Computed values

ScZrRuCo (space group #99), $\mathrm{La_{Sc}}$, substituted fraction x = 1/8 by PBEsol → density of states within about 0.4 eV of the Fermi level 0.544 states/eV per atom, net spin moment of the cell 0.000 μB, largest spin moment on one atom 0.000 μB
TaRu$_5$Al$_4$ (space group #123), $\mathrm{Al_{Ta}}^{0}$, supercell size: 40 atoms by SG4 → density of states within about 0.4 eV of the Fermi level 0.629 states/eV per atom
CoInSn (space group #127) by r²SCAN → density of states within about 0.4 eV of the Fermi level 0.633 states/eV per atom
LaGa2 (space group Cmmm), Y substituting for La, under -2.4% of biaxial strain in the (11-20) plane, 25% Y by optB88-vdW → density of states within about 0.4 eV of the Fermi level 0.513 states/eV per atom
Sc$_2$TiPt$_9$ (space group #123), $\mathrm{Va_{Sc}}^{0}$, supercell size: 24 atoms by HISS → density of states within about 0.4 eV of the Fermi level 0.540 states/eV per atom
HfTiSi (space group #62) by MGGAC → density of states within about 0.4 eV of the Fermi level 0.781 states/eV per atom
HfZrNb$_2$Sn$_2$ (space group #107), $\mathrm{Va_{Hf}}^{0}$, supercell size: 30 atoms by r²SCAN+SOC → density of states within about 0.4 eV of the Fermi level 0.669 states/eV per atom
TiCu2Al (space group Fm-3m), Sn substituting for Al, 1 in 8 by r²SCAN+SOC → density of states within about 0.4 eV of the Fermi level 0.444 states/eV per atom
Hf4FeZn3 (space group P4/mmm), neutral Hf vacancy (14-fold site), 32-atom cell by r²SCAN → density of states within about 0.4 eV of the Fermi level 0.595 states/eV per atom, spin polarisation near the Fermi level -2.20 %, largest spin moment on one atom 1.330 μB
Sr2PdZn (space group R3m), neutral Zn-on-Pd antisite, 28-atom cell by PBEsol → density of states within about 0.4 eV of the Fermi level 0.667 states/eV per atom
trigonal Cd6SSeTe4 (space group P-3m1, no. 164) by r²SCAN → density of states within about 0.4 eV of the Fermi level 0.278 states/eV per atom
AgSn (space group #10) by OFR2 → density of states within about 0.4 eV of the Fermi level 0.343 states/eV per atom
HfNi2Cu (space group I4/mmm), Zr substituting for Hf, 1 in 8 by OFR2 → density of states within about 0.4 eV of the Fermi level 0.410 states/eV per atom
gamma2-Mn$_5$Al$_8$ (space group #160), $\mathrm{Ru_{Al}}$ (next to 8 Al and 3 Mn), substituted fraction x = 1/16 by GAM → density of states within about 0.4 eV of the Fermi level 0.527 states/eV per atom, spin polarisation near the Fermi level -38.00 %, net spin moment of the cell 30.87 μB, largest spin moment on one atom 3.448 μB
Ta$_4$MoWFe$_2$ (space group #123), 2/2 SL by r²SCAN → density of states within about 0.4 eV of the Fermi level 0.694 states/eV per atom, spin polarisation near the Fermi level 17.20 %
TiCoSi (space group #157) by LDA → density of states within about 0.4 eV of the Fermi level 0.737 states/eV per atom